Simulation summary

crystal & symmetry & system & functional & remark & result \\
\hline
monoclinic IrP2 & P21/c & (010) facet, top layer P, then Ir, from the bulk band edges & DFT (r2SCAN) & - & surface ionisation energy 5.88 eV \\
monoclinic AgGaS3Zn & Cm & zinc-on-gallium antisite defect, in the growth limit that most favours this defect & r2SCAN with HSE06 band edges & further charges may be stable & formation energy for E_F in the middle of the band gap -0.14 eV \\
trigonal In2Se3 & P-3m1 & conduction electrons & r2SCAN + spin-orbit coupling & The undoped crystal's own electrons and holes change the coefficient by 10 μV/K or more up to 10¹⁸ per cm³ at 300 K, up to 10¹⁹ at 600 K and up to 10²⁰ at 900 K, and the second set's often at heavier doping and lower temperature too. Those values hang on the gap, and on giving electrons and holes the same relaxation time. r2SCAN usually makes a gap too narrow. HSE06 gives these bands a gap of 0.60 eV & maximum power factor per unit relaxation time (PF/τ) at 300 K 7.3 ×10¹⁰ W/(m K² s); maximum power factor per unit relaxation time (PF/τ) at 600 K 20 ×10¹⁰ W/(m K² s); maximum power factor per unit relaxation time (PF/τ) at 900 K 34 ×10¹⁰ W/(m K² s) \\
Immm Li2PdO2(001) on P-3m1 CaCd2P2(0001) & - & - & r2SCAN+rVV10 & - & interfacial work of separation 0.932 J m⁻²; minimum atom–atom distance between film and substrate 2.35 angstrom; interface dipole -0.984 eV \\
monoclinic In5Pt2Zr4 & P2/m & - & DFT (r2SCAN) & - & plasma frequency 2.99 eV; square root of the mean-square Fermi velocity 3.87 ×10⁵ m/s; interconnect figure of merit ρλ 24.4 ×10⁻¹⁶ Ω m²; minimum plasma energy ħω_p 2.20 eV; highest plasma frequency ω_p in any direction 3.93 eV; ρλ product along the best axis 16.2 ×10⁻¹⁶ Ω m² \\
rhombohedral B3O9Sr3V & R-3 & at 300 kelvin & r2SCAN+U & - & κ_L 2.3 W/(m·K); isotopically pure lattice thermal conductivity 2.3 W/(m·K); phonon thermal conductivity κ_ph in grains of size 100 nm 1.9 W/(m·K); thermal diffusivity of the lattice 0.95 mm²/s; C_V/V 2.38 MJ/(m³ K); C_v-weighted anharmonic phonon linewidth as % of frequency 2.6 \\
orthorhombic Ba3Ga4Mg & Pmmn & - & DFT (r2SCAN) & - & color coordinate L* 79; redness (a*) -1; CIE 1976 b* coordinate 3; C* 3 \\
orthorhombic BaO8SrY4 & Pmc21 & - & DFT (r2SCAN) & signs depend on the cell's orientation & ionic Pockels coefficient r33 0.63 pm/V; ionic Pockels coefficient r23 -0.35 pm/V; ionic Pockels coefficient r13 0.11 pm/V; ionic Pockels coefficient r51 0.06 pm/V; ionic Pockels coefficient r42 -0.03 pm/V \\
tetragonal AsTi2 & I4/mmm & - & PBEsol+DMFT & - & maximum long-time d-shell magnetic moment in the paramagnetic phase 0.196 Bohr magnetons; largest instantaneous d-shell moment m_inst 1.658 Bohr magnetons; mass enhancement m*/m 1.247 \\
LaCuTeS & R-3m & - & r2SCAN+rVV10 & - & effective mass of electrons in the (001) plane 0.22 m₀; effective electron mass in the c direction 2.1 m₀ \\
cubic AsGa4Sb3 & P-43m & vacancy on the gallium sublattice, in the growth limit that most favours this defect & r2SCAN+rVV10 with HSE06 band edges & further charges may be stable & formation energy for E_F in the middle of the band gap 2.21 eV \\
inverse spinel Al2NiO4 & P4122 & at 300 kelvin & r2SCAN+U & - & κ_L 36 W/(m·K); isotopically pure lattice thermal conductivity 37 W/(m·K); phonon thermal conductivity κ_ph in grains of size 100 nm 13 W/(m·K); thermal diffusivity of the lattice 12 mm²/s; C_V/V 3.02 MJ/(m³ K); C_v-weighted anharmonic phonon linewidth as % of frequency 0.59 \\
Ta2Ni3S8 & Pbam & interstitial H & hybrid DFT (HSE06) & further charges may be stable & donor level (+/0) above E_v 0.78 eV; donor level (+/0) below E_c 0.31 eV \\
hexagonal Bi2In2Sr & P63/mmc & - & r2SCAN+rVV10 & - & formation energy -0.48 eV per atom \\
rhombohedral As2EuGa2O7 & R32 & - & DFT (r2SCAN) & without LO-TO splitting & ω_max(Γ) 954 cm⁻¹ \\
monoclinic BaK2O4Pu & P2/m & - & DFT (r2SCAN) & - & magnitude of the Pu spin magnetic moment with spin-orbit coupling 3.35 Bohr magnetons \\
orthorhombic BiMg2Sn & Cmcm & - & r2SCAN+rVV10 & - & N(E_F) with SOC 0.34 per eV per atom \\
stannite Cu2ZnGeSe4 & I-42m & - & DFT (r2SCAN) & - & modulus of rigidity (G) 30 GPa; E-modulus 79 GPa \\
monoclinic CdLiNaS4Sn & Pc & - & r2SCAN+rVV10 & - & formation energy -0.98 eV per atom \\
orthorhombic As3P & Cmcm & - & DFT (r2SCAN) & - & unscreened Drude plasma energy 2.83 eV; unscreened plasma energy (minimum over polarisation directions) 1.67 eV; lowest-energy plasmon 18.97 eV; total solar absorptance of an opaque surface 44 %; hyperbolic bandwidth 0.07 eV \\
tetragonal AgBi4Ni & P4/mmm & - & hybrid DFT (HSE06) & - & cell volume per atom 26.5 Å3/atom \\
tetragonal Ga2STe2 & I41md & - & DFT (PBEsol) & doubtful & ε(0) 10.1 \\
cubic GeIr & P213 & - & DFT (r2SCAN) & without LO-TO splitting & ω_max(Γ) 221 cm⁻¹ \\
hexagonal NH4In(C2O4)2·2H2O & P6222 & - & r2SCAN+rVV10 & - & √⟨u_c²⟩ of N at 298 K 0.208 angstrom; root-mean-square displacement of nitrogen perpendicular to the c axis at 298 K 0.207 angstrom; √⟨u_c²⟩ of H at 298 K 0.258 angstrom; root-mean-square displacement of hydrogen perpendicular to the c axis at 298 K 0.247 angstrom; √⟨u_c²⟩ of In at 298 K 0.126 angstrom; root-mean-square displacement of indium perpendicular to the c axis at 298 K 0.112 angstrom \\
triclinic LiPRb2S4 & P-1 & - & r2SCAN+rVV10 & - & formation energy -1.18 eV per atom \\
tetragonal CuInSiTe4 & I-4 & - & r2SCAN+rVV10 & - & bulk elastic modulus 34 GPa \\
orthorhombic BiCo5Sc12 & Immm & - & DFT (r2SCAN) & - & cell volume per atom 19.7 Å3/atom \\
Mg8AuGa2 & C2/m & - & DFT (r2SCAN) & - & hyperbolic bandwidth 0.00 eV; average interband contribution to Im(ε) in the 800–2500 nm range 49 \\
cubic double perovskite Ba2O6WZn & - & - & DFT (PBE) & - & ε_∞ 4.91 \\
rhombohedral Ce3K4LiS8 & R-3m & - & r2SCAN+rVV10 & - & local magnetic moment on Ce 0.39 Bohr magnetons \\
rhombohedral Cl4ORb6 & R-3c & - & r2SCAN+rVV10 & - & hull distance 0.0 meV/atom; cohesive energy (E_coh) 3.17 eV per atom; ρ 3.16 g/cc \\
BaBe2MnF8 & C2/m & - & r2SCAN+U & - & hole effective mass along b 14 m₀ \\